compound & symmetry & functional & result \\
\hline
Li2PtGa & F-43m & AM05 & unit cell volume 214.8 Å³; number of formula units Z 4 \\
KNaCuBr$_4$ & P$\bar{1}$, No. 2 & r2SCAN+rVV10 & unit cell volume 399.1 Å³; number of atoms in the cell 14 \\
Li$_3$LuSc$_2$Te$_6$ & P$\bar{3}$1m, No. 162 & r2SCAN & unit cell volume (Z = 1) 319.3 Å³ \\
CdI2-type FeI$_2$ & - & r2SCAN+U+rVV10 & unit cell volume 97.02 Å³; number of atoms in the cell 3 \\
ZrWCu6 & Pmm2 & EAM (force field) & unit cell volume 105.2 Å³; number of atoms in the cell 8 \\
Pt$_2$B$_3$ & P6$_3$/mmc, No. 194 & PBEsol & unit cell volume (Z = 2) 104.7 Å³; volume per atom 10.47 Å³ \\
FeNbO$_4$ & Cc, No. 9 & HSE06 & unit cell volume 531.8 Å³; number of atoms in the cell 48; volume per atom 11.08 Å³ \\
CuSnP$_2$ & I$\bar{4}$2d, No. 122 & MACE-MPA-0 (machine-learned potential) & unit cell volume (16 atoms) 349.5 Å³ \\
CoW3 & Fm-3m & LDA & unit cell volume (16 atoms) 226.2 Å³; volume per atom 14.14 Å³ \\
BaSrTiO$_4$ & I4mm, No. 107 & MACE-MPA-0 (machine-learned potential) & unit cell volume (14 atoms) 209.1 Å³ \\
ZrSi$_4$C$_5$ & I$\bar{4}$, No. 82 & vdW-DF3-opt1 & unit cell volume 229.5 Å³; number of formula units Z 2 \\
Sc$_2$Ga$_2$SnO$_8$ & C2/m, No. 12 & MACE-MPA-0 (machine-learned potential) & unit cell volume (26 atoms) 313.7 Å³ \\